Computed values

At the DFT-r2SCAN level, B19 MgCd shows a total magnetic moment per atom of 0.0 μB per atom.
At the DFT-HSE06 level, iron monoxide (No. 36) (on the lattice of MnO) (remark: doubtful: it relaxed to a cell whose proportions differ from the given one's by over 8%) shows a total magnetic moment per atom of 0.0 μB per atom.
According to DFT-r2SCAN, MnAuSi2 (P21/m) has a total magnetic moment per atom of 0.0 μB per atom.
According to r²SCAN+U, TlMnF4 (No. 15) (remark: the magnetic order is undecided) has a total magnetic moment per atom of 0.7 μB per atom.
At the WC level, the (11-20) surface of TiCoAl2 (R-3m) (8.3 Å film) shows a total magnetic moment per atom of 0.4 μB per atom.
According to DFT-r2SCAN, Am3NbO6 (P21/c) has a total magnetic moment per atom of 0.0 μB per atom.
According to r²SCAN+rVV10, V2MoS6 (No. 156) (remark: the magnetic order is undecided) has a total magnetic moment per atom of 0.2 μB per atom.
At the DFT-r2SCAN level, In3Zr3TiS8 (No. 166) shows a total magnetic moment per atom of 0.0 μB per atom.
At the DFT-r2SCAN level, a (100)-oriented surface of Rh3Ni (No. 139) (3.7 Å film) (remark: doubtful) shows a total magnetic moment per atom of 1.2 μB per atom.
At the r²SCANh level, SrMg2N2 (No. 164) shows a total magnetic moment per atom of 0.0 μB per atom.
According to DFT-r2SCAN, Ba2UVS6 (No. 225) has a total magnetic moment per atom of 0.3 μB per atom.
According to DFT-r2SCAN, BaRu2Xe5F22 (No. 69) has a total magnetic moment per atom of 0.2 μB per atom.
At the r²SCAN+rVV10 level, Cs2MnZrS4 (No. 70) shows a total magnetic moment per atom of 0.0 μB per atom.
At the r²SCAN+rVV10 level, CoNiCu3 (Cm) shows a total magnetic moment per atom of 0.4 μB per atom.
According to DFT-HSE06, Sc2Fe3Cu (No. 194) has a total magnetic moment per atom of 1.0 μB per atom.
At the optB86b-vdW level, AgOCN (P21/m) shows a total magnetic moment per atom of 0.0 μB per atom.